First-principles data

Q: What does r²SCAN with HSE06 band edges give for V_Al in AlCa3N3 (P21/c, no. 14) (at the defect's most favorable μ limit) (remark: further charges may be stable)?
A: The formation energy at the VBM for charge state -3 is 9.28 eV.

Q: What does r2SCAN give for TlHIF7 (P-1, no. 2)?
A: The I-site V_zz is -36.1 ×10²¹ V/m², the asymmetry parameter of the electric field gradient at I is 0.04, the magnitude of the I quadrupole coupling constant is 600 MHz and the highest I NQR frequency is 180 MHz.

Q: What does r²SCAN+rVV10 give for WMoSe4 (Pm)?
A: The magnetization M is 0.0 μB/atom.

Q: What does r2SCAN give for BiPd2Y (Pmmn, no. 59)?
A: The dip position in the reflection spectrum is 400 nm and the dip reflectivity R_dip is 39 %.

Q: What does r²SCAN with HSE06 band edges give for Eu on BP(110) (remark: this method failed a lab check: a barrier's change between two contacts on one III–V crystal; this method failed a lab check: a barrier's change between two nitrides or other such compounds on Si or Ge)?
A: The n-type Schottky barrier height is 1.14 eV and the p-type Schottky barrier height is 0.808 eV.

Q: What does PET-OMAD-S (machine-learned potential) give for Ga2Al2P3Bi (P3m1)?
A: The compression modulus is 68 GPa.

Q: What does r2SCAN give for Sc2CuAg (Fm-3m)?
A: The shear modulus μ is 38.2 GPa, the Young's modulus is 101 GPa, the Poisson's ratio ν is 0.32, the density is 5.86 g/cm^3, the bulk modulus (K) is 92.3 GPa and the A^U is 0.34.

Task: estimate the HSE06 with spin–orbit coupling result for conduction electrons in isokite (CaMgPO4F).
Answer: thermopower S with 1e+18 carriers/cm³ at 600 K -493 μV K⁻¹, thermopower S with 1e+19 carriers/cm³ at 600 K -298 μV K⁻¹ and thermopower S with 1e+20 carriers/cm³ at 600 K -124 μV K⁻¹

Q: What does r2SCAN give for Nb2MgBa3O9 (P-3m1, no. 164)?
A: The rms vibrational amplitude of barium in the c direction at 298 K is 0.076 Å, the rms vibrational amplitude of barium in a direction perpendicular to c at 298 K is 0.077 Å, the rms vibrational amplitude of magnesium in the c direction at 298 K is 0.072 Å, the rms vibrational amplitude of magnesium in a direction perpendicular to c at 298 K is 0.071 Å, the rms vibrational amplitude of niobium in the c direction at 298 K is 0.054 Å and the rms vibrational amplitude of niobium in a direction perpendicular to c at 298 K is 0.057 Å.

Task: estimate the r2SCAN result for Ga3RuV12 (Pmmm, no. 47).
Answer: V 3d PDOS at E_F (states/eV/V atom) 1.29, Ru 4d PDOS at E_F (states/eV/Ru atom) 0.25, Ga 4s PDOS at E_F (states/eV/Ga atom) 0.021 and Ga 4p PDOS at E_F (states/eV/Ga atom) 0.20

Q: What does r²SCAN+U+rVV10 give for CuMnCl5 (C2/c)?
A: The magnitude of the Mn quadrupole coupling constant is 34.5 MHz and the highest Mn NQR frequency is 10.3 MHz.

Q: What does r²SCAN with HSE06 band edges give for Pd_Ca in Pd3CaBa2O6 (Fmmm, no. 69) (at the defect's most favorable μ limit)?
A: The formation energy at the VBM for charge state +1 is 0.79 eV, the formation energy at the VBM for charge state 0 is 1.47 eV, the formation energy at the VBM for charge state -1 is 3.04 eV and the formation energy at the VBM for charge state -2 is 5.41 eV.